Computed values

* GaAs3O9 in Cc: r²SCAN (remark: signs depend on the cell's orientation) e11 component of the piezoelectric stress tensor 0.03 C/m², e12 component of the piezoelectric stress tensor 0.10 C/m², e13 component of the piezoelectric stress tensor 0.04 C/m², e15 component of the piezoelectric stress tensor 0.00 C/m², e24 component of the piezoelectric stress tensor -0.15 C/m², e26 component of the piezoelectric stress tensor 0.06 C/m²
* ordered Sr0.5Ca0.5GeN2 in I-4: r²SCAN (remark: signs depend on the cell's orientation) e14 component of the piezoelectric stress tensor 0.54 C/m², e15 component of the piezoelectric stress tensor 0.24 C/m², e31 component of the piezoelectric stress tensor 0.34 C/m², e36 component of the piezoelectric stress tensor 2.42 C/m²
* KGeON in Pca2_1: r²SCAN (remark: signs depend on the cell's orientation) e15 component of the piezoelectric stress tensor 0.04 C/m², e24 component of the piezoelectric stress tensor -0.07 C/m², e31 component of the piezoelectric stress tensor 0.04 C/m², e32 component of the piezoelectric stress tensor -0.16 C/m², e33 component of the piezoelectric stress tensor 0.09 C/m²
* K3MnCrO8 in R3m: r²SCAN (remark: signs depend on the cell's orientation) e15 component of the piezoelectric stress tensor -0.04 C/m², e22 component of the piezoelectric stress tensor 0.03 C/m², e31 component of the piezoelectric stress tensor 0.05 C/m², e33 component of the piezoelectric stress tensor 0.10 C/m²
* As2P in Cm: r2SCAN+rVV10 and r2SCAN (remark: signs depend on the cell's orientation) e11 component of the piezoelectric stress tensor -0.09 C/m², e12 component of the piezoelectric stress tensor 0.03 C/m², e13 component of the piezoelectric stress tensor 0.01 C/m², e15 component of the piezoelectric stress tensor 0.03 C/m², e24 component of the piezoelectric stress tensor 0.00 C/m², e26 component of the piezoelectric stress tensor -0.04 C/m²
* CdSiAsP in I2_12_12_1: r²SCAN (remark: signs depend on the cell's orientation) e14 component of the piezoelectric stress tensor -0.16 C/m², e25 component of the piezoelectric stress tensor -0.16 C/m², e36 component of the piezoelectric stress tensor 0.06 C/m²
* GeSbP in Pm: r2SCAN+rVV10 and r2SCAN (remark: signs depend on the cell's orientation) e31 component of the piezoelectric stress tensor 0.03 C/m², e32 component of the piezoelectric stress tensor -0.11 C/m², e33 component of the piezoelectric stress tensor 0.57 C/m², e35 component of the piezoelectric stress tensor -0.01 C/m²
* wurtzite beryllium monosulfide: r²SCAN (remark: signs depend on the cell's orientation) e15 component of the piezoelectric stress tensor 0.09 C/m², e31 component of the piezoelectric stress tensor 0.09 C/m², e33 component of the piezoelectric stress tensor -0.31 C/m²
* InP4N7 in Pmn2_1: r²SCAN (remark: signs depend on the cell's orientation) e15 component of the piezoelectric stress tensor -0.11 C/m², e24 component of the piezoelectric stress tensor -0.05 C/m², e31 component of the piezoelectric stress tensor -0.66 C/m², e32 component of the piezoelectric stress tensor -0.53 C/m², e33 component of the piezoelectric stress tensor -0.08 C/m²
* CaMn4O6 in P2_1: r2SCAN+U and HSE06 (remark: signs depend on the cell's orientation) e14 component of the piezoelectric stress tensor -0.10 C/m², e16 component of the piezoelectric stress tensor 0.08 C/m², e21 component of the piezoelectric stress tensor -0.04 C/m², e22 component of the piezoelectric stress tensor -0.44 C/m², e23 component of the piezoelectric stress tensor -0.19 C/m², e25 component of the piezoelectric stress tensor -0.15 C/m²
* Cd3BeTe4 in I-42m: r2SCAN+rVV10 and r2SCAN (remark: signs depend on the cell's orientation) e14 component of the piezoelectric stress tensor -0.09 C/m², e36 component of the piezoelectric stress tensor -0.04 C/m²
* dehydrated natrolite (Na2Al2Si3O10) in C2: r²SCAN (remark: signs depend on the cell's orientation) e34 component of the piezoelectric stress tensor 0.01 C/m², e36 component of the piezoelectric stress tensor 0.10 C/m²